| compound | symmetry | functional | remark | result |
|---|---|---|---|---|
| Ta6Cr5Fe | Immm, no. 71 | r2SCAN | - | resistivity–mean free path product along the worst axis 11.1 ×10⁻¹⁶ Ω m²; degree of transport spin polarisation -14 % |
| Cs3NaMo2O8 | P-3m1, no. 164 | r2SCAN shifted to the HSE06 gap | - | n_o(589 nm) 1.80; real part of the refractive index for E ∥ c at 589 nm 1.83 |
| ordered Cd0.5Zn0.5Te | P3m1, no. 156 | r2SCAN + spin-orbit coupling | - | intrinsic S at T = 600 K (DOS scattering model) -848 μV K⁻¹; intrinsic S at T = 900 K (DOS scattering model) -576 μV K⁻¹ |
| EuSi6ON8 | Imm2 | HSE06 | - | computed smallest direct band-gap energy E_g,dir 3.70 eV |
| ZnNiTi(PO4)3 | R3c | r2SCAN+U | - | unscreened plasma frequency 0.73 eV; Fermi velocity v_F (rms) 1.85 ×10⁵ m/s; electrical resistivity times electron MFP 188 ×10⁻¹⁶ Ω m²; min. plasma freq. 0.72 eV; maximum plasma frequency 0.74 eV; resistivity–mean free path product along the best axis 181 ×10⁻¹⁶ Ω m² |
| C27H29NO6S | P1 | r2SCAN+rVV10 | - | electron effective mass m_n* (density of states) 6.5 m_0; electron effective density of states (Nc) at room temperature 4.2e+20 cm⁻³; gap to the next-higher conduction band 0.46 eV; effective hole mass 31 m_0; valence-band density-of-states effective mass 12 m_0; effective density of states at the valence band edge at room temperature 1.1e+21 cm⁻³ |
| Im-3m Mo(110) on F-43m ZnS(110) | - | r2SCAN+rVV10 with HSE06 band edges | this method failed a lab check: a barrier's change between two metals on one substrate | Schottky barrier to the conduction band 0.823 eV; Schottky barrier to the valence band 2.58 eV |
| Ag6TaF12 | R-3, no. 148 | r2SCAN | - | magnetic moment 0.05 μB per atom |